DFT results

formula; symmetry; method; result
Mg2Ag5Al3; C2/m, No. 12; r2SCAN; "real part of the dielectric function at 633 nm -13; dielectric loss factor ε″ at 633 nm wavelength 25"
Fr2ZnF5; P4/mmm, No. 123; r2SCAN; magnetic moment per atom 0.00 μB per atom